Calculated properties

| crystal | space group | functional | result |
|---|---|---|---|
| tetragonal Au-Cu compound Au$_{5}$Cu$_{3}$ | P4/mmm, No. 123 | DFT-r2SCAN | conventional cell volume (Z = 1) 122.5 Å³ |
| orthorhombic Ru-Ir compound Ru$_{7}$Ir | Cmm2, No. 35 | TM | conventional cell volume 217.3 Å³; number of atoms in the cell 16 |
| monoclinic BaSb$_{2}$Bi | C2/m, No. 12 | r²SCAN+D3(BJ)-ATM | conventional cell volume 586.3 Å³; number of atoms in the cell 16 |
| hexagonal scandium gold germanide (ScAuGe) | P6$_{3}$mc, No. 186 | DFT-r2SCAN | conventional cell volume 112.0 Å³; number of atoms in the cell 6 |
| tetragonal Hg-Zn compound HgZn$_{8}$ | I4/mmm, No. 139 | GAM | conventional cell volume (18 atoms) 304.0 Å³ |
| hexagonal zirconium molybdenum nitride (Zr$_{3}$MoN$_{4}$) | P$\bar{6}$m2, No. 187 | DFT-r2SCAN | conventional cell volume 92.10 Å³; number of formula units Z 1; volume per atom 11.51 Å³ |
| tetragonal Ba-Sn compound Ba$_{2}$Sn | P4$_{2}$/mnm, No. 136 | r²SCAN+rVV10 | conventional cell volume 343.4 Å³; number of formula units Z 2 |
| ZrCuAl | Imma | DFT-r2SCAN | conventional cell volume (12 atoms) 194.9 Å³ |
| orthorhombic SnSi$_{2}$O$_{6}$ | C222, No. 21 | rigid-ion Morse (force field) | conventional cell volume (Z = 2) 302.5 Å³; volume per atom 16.80 Å³ |
| rhombohedral bismuth manganese indium oxide (BiMn$_{2}$InO$_{6}$) | R3, No. 146 | r²SCAN+U | conventional cell volume (hexagonal axes) 357.0 Å³; number of atoms in the cell 30 |
| AlV2O4 | I41md | r²SCAN+U | conventional cell volume 282.5 Å³; number of formula units Z 4; volume per atom 10.09 Å³ |
| rhombohedral PAt$_{3}$ | R$\bar{3}$, No. 148 | rev-vdW-DF2 | conventional cell volume (hexagonal axes) 901.6 Å³; number of formula units Z 6 |
| cubic Nb-Mo compound NbMo | Fd$\bar{3}$m, No. 227 | PET-OMat-S (machine-learned potential) | conventional cell volume 270.3 Å³; number of atoms in the cell 16 |
| monoclinic mercury zinc tin sulfide (Hg$_{7}$Zn$_{24}$SnS$_{32}$) | Cm, No. 8 | r²SCANh | conventional cell volume (128 atoms) 2707 Å³ |
| tetragonal potassium platinum bromide (K$_{2}$PtBr$_{4}$) | P4/mmm, No. 123 | PET-OMAD-S (machine-learned potential) | conventional cell volume (Z = 1) 231.7 Å³ |
| AlHfTaO6 | P42nm | MACE-MPA-0+D3(BJ) (machine-learned potential) | conventional cell volume (18 atoms) 199.9 Å³; volume per atom 11.11 Å³ |
| orthorhombic cadmium titanium nitride (CdTiN$_{2}$) | Pna2$_{1}$, No. 33 | DFT-r2SCAN | conventional cell volume (16 atoms) 222.7 Å³ |
| Rb2PtS2 | Immm | HSE12s+SOC | conventional cell volume (10 atoms) 264.6 Å³ |
| orthorhombic rubidium copper oxide (RbCu$_{2}$O$_{2}$) | Cmcm, No. 63 | DFT-r2SCAN | conventional cell volume (20 atoms) 306.6 Å³ |
| SmPb₂Sn | P4/mmm | DFT (LDA) | conventional cell volume (4 atoms) 105.8 Å³; volume per atom 26.44 Å³ |
| monoclinic H$_{2}$MnO$_{2}$ | C2/m, No. 12 | rev-vdW-DF2 | conventional cell volume (Z = 2) 87.78 Å³ |
| BiNiO(AsO4) | P21/c | r²SCAN+U | conventional cell volume 432.3 Å³; number of atoms in the cell 32 |
| GeSe | Cmcm | r²SCAN+rVV10 | conventional cell volume 210.4 Å³; number of atoms in the cell 8 |
| monoclinic ZnP$_{2}$ | - | DFT-HSE06 | conventional cell volume (Z = 8) 479.5 Å³; volume per atom 19.98 Å³ |